Calculated properties

At the r2SCAN level, crystalline Nb3W on amorphous ZrO2 with 7 O/nm² between them (remark: a learned potential made the glass) shows a work function of the metal surface exposed by separating the interface of 5.159 eV and a work per unit area to separate the interface without relaxation of 3.073 J/m^2.
According to r2SCAN, a largely disordered AlCd gate on a-ZrO2, with 7 O/nm² at the interface (remark: a learned potential made the glass) has a work function of the metal surface exposed by separating the interface of 5.147 eV.